First-principles data

YPt2Si2 (space group I4/mmm, #139); r2SCAN meta-GGA; interband ε2 (0.5 eV): 41; interband ε2 (0.75 eV): 41; interband ε2 (1 eV): 30; interband ε2 (1.25 eV): 22; interband ε2 (1.5 eV): 19; interband ε2 (2 eV): 11
Ca2Ir3Ge5 (space group Ibam, #72); r2SCAN meta-GGA; interband ε2 (0.5 eV): 58; interband ε2 (0.75 eV): 32; interband ε2 (1 eV): 24; interband ε2 (1.25 eV): 19; interband ε2 (1.5 eV): 20; interband ε2 (2 eV): 14
Sr2Pt2In3 (space group C2/m, #12); r2SCAN meta-GGA; interband ε2 (3 eV): 8.3; interband ε2 (5 eV): 5.1
HfZrSi (space group P-62m, #189); r2SCAN meta-GGA; interband ε2 (0.5 eV): 43; interband ε2 (0.75 eV): 26; interband ε2 (1 eV): 18; interband ε2 (1.25 eV): 21; interband ε2 (1.5 eV): 29; interband ε2 (2 eV): 30
Sc2Nb3Si4 (space group P21/c, #14); r2SCAN meta-GGA; interband ε2 (0.5 eV): 47; interband ε2 (0.75 eV): 32; interband ε2 (1 eV): 32; interband ε2 (1.25 eV): 31; interband ε2 (1.5 eV): 24; interband ε2 (2 eV): 19
AuSn5Se4 (space group I4/mmm); r²SCAN+rVV10; interband ε2 (0.5 eV): 23; interband ε2 (0.75 eV): 26; interband ε2 (1 eV): 28; interband ε2 (1.25 eV): 31; interband ε2 (1.5 eV): 33; interband ε2 (2 eV): 32
Zr3Ru (space group Immm); r2SCAN meta-GGA; interband ε2 (3 eV): 16; interband ε2 (5 eV): 11
Sc6NiGe2 (space group P-62m, #189); r2SCAN meta-GGA; interband ε2 (3 eV): 11; interband ε2 (5 eV): 8.4
Sc4NiRu2Zn (space group R-3m, #166); r2SCAN meta-GGA; interband ε2 (3 eV): 14; interband ε2 (5 eV): 9.7
Y3Pd12Ag (space group P4/mmm, #123); r2SCAN meta-GGA; interband ε2 (0.5 eV): 42; interband ε2 (0.75 eV): 27; interband ε2 (1 eV): 22; interband ε2 (1.25 eV): 16; interband ε2 (1.5 eV): 17; interband ε2 (2 eV): 15
Ti2GeH (space group I4/mcm, #140); r2SCAN meta-GGA; interband ε2 (0.5 eV): 26; interband ε2 (0.75 eV): 25; interband ε2 (1 eV): 23; interband ε2 (1.25 eV): 25; interband ε2 (1.5 eV): 24; interband ε2 (2 eV): 19
Ca3Pt3Al (space group Cmcm, #63); r2SCAN meta-GGA; interband ε2 (0.5 eV): 74; interband ε2 (0.75 eV): 50; interband ε2 (1 eV): 31; interband ε2 (1.25 eV): 21; interband ε2 (1.5 eV): 14; interband ε2 (2 eV): 6.6
CeCdSn2 (space group P4/mmm, #123); r2SCAN meta-GGA; interband ε2 (0.5 eV): 98; interband ε2 (0.75 eV): 67; interband ε2 (1 eV): 42; interband ε2 (1.25 eV): 28; interband ε2 (1.5 eV): 23; interband ε2 (2 eV): 20
Ba2Pt5P (space group I4mm, #107); r2SCAN meta-GGA; interband ε2 (0.5 eV): 5.1; interband ε2 (0.75 eV): 7.4; interband ε2 (1 eV): 15; interband ε2 (1.25 eV): 15; interband ε2 (1.5 eV): 13; interband ε2 (2 eV): 20
Mg3RhIn3Ge2 (space group P-62m, #189); r2SCAN meta-GGA; interband ε2 (0.5 eV): 10; interband ε2 (0.75 eV): 13; interband ε2 (1 eV): 21; interband ε2 (1.25 eV): 27; interband ε2 (1.5 eV): 30; interband ε2 (2 eV): 28
In3GaTe4 (space group I-42m, #121); r²SCAN+rVV10; interband ε2 (0.5 eV): 0.05; interband ε2 (0.75 eV): 0.13; interband ε2 (1 eV): 0.99; interband ε2 (1.25 eV): 2.2; interband ε2 (1.5 eV): 4.2; interband ε2 (2 eV): 7.7